1. Cu2Co3O4 (Pca2_1, no. 29): PET-OMat, harmonic, on a structure that the potential relaxed and DFT didn't ω_upper/ω_lower of the lowest phonon gap (MLIP, 1 if none) 1.18, EZP (ML potential) 51.9 meV per atom, vibrational contribution to the entropy at T = 298 K (ML potential) 233.1 J/(mol K)
2. CrPt8Ga2 (C2/m, no. 12): DFT-r2SCAN energy above hull (E_hull) 83 meV per atom, E_coh 5.34 eV per atom, Fermi-level density of states 0.72 per eV per atom, γ_band 18.6 mJ/(mol K²), mass density 17.62 g/cm^3, E_form (SOC) -0.353 eV per atom
3. ScZr6In (P-6m2, no. 187): DFT-r2SCAN energy above hull (E_hull) 49 meV per atom, E_coh 5.19 eV per atom, Fermi-level density of states 0.49 per eV per atom, γ_band 9.12 mJ/(mol K²), mass density 6.37 g/cm^3
4. MnGaSe3 (Pnma, no. 62): DFT-r2SCAN CV at 50 K 44.5 J/(mol K), CV at 100 K 84.5 J/(mol K), CV at 200 K 111.5 J/(mol K), CV at 298 K 118.5 J/(mol K), CV at 600 K 123.0 J/(mol K), CV at 1000 K 124.0 J/(mol K)
5. Ba2SrIn2Sb4 (C2/m): r2SCAN+rVV10 energy above hull (E_hull) 10 meV per atom, E_coh 3.46 eV per atom, Fermi-level density of states 0.09 per eV per atom, γ_band 1.98 mJ/(mol K²), mass density 5.67 g/cm^3, E_form (SOC) -0.922 eV per atom
6. GdNi9In2 (P4/mbm, no. 127): DFT-r2SCAN energy above hull (E_hull) 5 meV per atom, E_coh 4.43 eV per atom, Fermi-level density of states 0.77 per eV per atom, γ_band 21.7 mJ/(mol K²), mass density 9.42 g/cm^3
7. CuIr2O5 (Pc): PET-OMat, harmonic, on a structure that the potential relaxed and DFT didn't ω_upper/ω_lower of the lowest phonon gap (MLIP, 1 if none) 1, EZP (ML potential) 70.3 meV per atom, vibrational contribution to the entropy at T = 298 K (ML potential) 147.2 J/(mol K)
8. Bi3InTe4 (I4/mmm): r2SCAN+rVV10 energy above hull (E_hull) 108 meV per atom, E_coh 2.71 eV per atom, Fermi-level density of states 0.49 per eV per atom, γ_band 9.28 mJ/(mol K²), mass density 7.92 g/cm^3, E_form (SOC) -0.174 eV per atom
9. Na2S2O8 (P-1, no. 2): DFT-r2SCAN vibrational entropy at 50 K 24 J/(mol K), vibrational entropy at 100 K 76 J/(mol K), vibrational entropy at 200 K 167 J/(mol K), vibrational entropy at 298 K 240 J/(mol K), vibrational entropy at 600 K 401 J/(mol K), vibrational entropy at 1000 K 540 J/(mol K)
10. MgRuSn (Imma, no. 74): DFT-r2SCAN energy above hull (E_hull) 55 meV per atom, E_coh 3.92 eV per atom, Fermi-level density of states 0.41 per eV per atom, γ_band 2.88 mJ/(mol K²), mass density 6.71 g/cm^3, E_form (SOC) -0.160 eV per atom
11. Ti3Au5(110) slab (P4/mmm, no. 123), 7.2 Å thick film: PBEsol+DMFT Sommerfeld parameter γ 55.888 mJ/(mol K²)
12. Ti3Ru (Fm-3m): PBEsol+DMFT Sommerfeld parameter γ 23.248 mJ/(mol K²)
13. Pt3Ge2 (Pnma, no. 62): DFT-r2SCAN energy above hull (E_hull) 5 meV per atom, E_coh 5.40 eV per atom, Fermi-level density of states 0.30 per eV per atom, γ_band 3.55 mJ/(mol K²), mass density 15.06 g/cm^3, E_form (SOC) -0.401 eV per atom
14. Co27Fe44Nb12Ta17 amorphous alloy: DFT-r2SCAN (remark: a learned potential made the glass) vibrational entropy at 300 K 3.90 k_B per atom, ZPVE 33.0 meV per atom
15. LaIn2Sb (P4/mmm, no. 123): r2SCAN+rVV10 energy above hull (E_hull) 70 meV per atom, E_coh 3.77 eV per atom, Fermi-level density of states 0.51 per eV per atom, γ_band 4.80 mJ/(mol K²), mass density 7.48 g/cm^3, E_form (SOC) -0.693 eV per atom
16. Au2Bi2Sb (R-3m, no. 166): r2SCAN+rVV10 energy above hull (E_hull) 40 meV per atom, E_coh 3.08 eV per atom, Fermi-level density of states 0.51 per eV per atom, γ_band 6.00 mJ/(mol K²), mass density 12.13 g/cm^3, E_form (SOC) 0.015 eV per atom
17. SrCuAlSi2 (I-4m2, no. 119): DFT-r2SCAN energy above hull (E_hull) 34 meV per atom, E_coh 4.09 eV per atom, Fermi-level density of states 0.17 per eV per atom, γ_band 2.00 mJ/(mol K²), mass density 4.22 g/cm^3
18. NpOCl4 (I4/m): r2SCAN+rVV10 vibrational entropy at 50 K 36.0 J/(mol K), vibrational entropy at 100 K 86.4 J/(mol K), vibrational entropy at 200 K 162.0 J/(mol K), vibrational entropy at 298 K 214.8 J/(mol K), vibrational entropy at 600 K 313.8 J/(mol K), vibrational entropy at 1000 K 389.4 J/(mol K)
19. Cu4MoO5 (I-4, no. 82): PET-MAD, harmonic, at constant volume, on a structure that the potential relaxed and DFT didn't MLIP harmonic CV(298 K) 201 J/(mol K)
20. MgCN2 (Cmcm, no. 63): r2SCAN+rVV10, harmonic, at constant volume CV(298 K) from r2SCAN harmonic phonons 63.6 J/(mol K)
21. delafossite AgAlO2 (R-3m, no. 166): DFT-r2SCAN vibrational entropy at 50 K 4.8 J/(mol K), vibrational entropy at 100 K 17.2 J/(mol K), vibrational entropy at 200 K 44.8 J/(mol K), vibrational entropy at 298 K 70.4 J/(mol K), vibrational entropy at 600 K 128.8 J/(mol K), vibrational entropy at 1000 K 177.2 J/(mol K)
22. VNi2Te6 (C2/m, no. 12), 6 GPa: PBEsol+DMFT Sommerfeld parameter γ 44.019 mJ/(mol K²)
23. YPt2Si (Pnma, no. 62): DFT-r2SCAN energy above hull (E_hull) 0.0 meV per atom, E_coh 6.28 eV per atom, Fermi-level density of states 0.37 per eV per atom, γ_band 3.52 mJ/(mol K²), mass density 12.07 g/cm^3, E_form (SOC) -1.221 eV per atom
24. ordered Mg2Ge0.5Si0.5 (R-3m, no. 166): DFT-r2SCAN CV at 50 K 11.1 J/(mol K), CV at 100 K 37.2 J/(mol K), CV at 200 K 60.9 J/(mol K), CV at 298 K 68.1 J/(mol K), CV at 600 K 73.2 J/(mol K), CV at 1000 K 74.1 J/(mol K)